Computed values

| compound | space group | case | method | remark | highest zone-center phonon frequency [cm-1] |
|---|---|---|---|---|---|
| TaPt | Cmcm | - | DFT (PBEsol) | without LO-TO splitting | 196 |
| BaCdLa2O5 | Immm | - | r2SCAN meta-GGA | without LO-TO splitting | 752 |
| monoclinic KTl2TaO4 | Cm, #8 | - | r2SCAN meta-GGA | without LO-TO splitting | 847 |
| HfGe2O6 | C2/c | - | r2SCAN meta-GGA | without LO-TO splitting | 979 |
| AuBr3 | P-1 | at 4.5 GPa | r2SCAN+D3(BJ) | without LO-TO splitting | 258 |
| hexagonal CaAuSb | P63/mmc, #194 | - | r2SCAN meta-GGA | has imaginary modes; without LO-TO splitting | 207 |
| monoclinic Ni(SO4)2 | C2/m, #12 | - | r2SCAN+U+rVV10 | without LO-TO splitting | 1263 |
| tetragonal Ir5Al | P4/mmm, #123 | - | r2SCAN meta-GGA | without LO-TO splitting | 339 |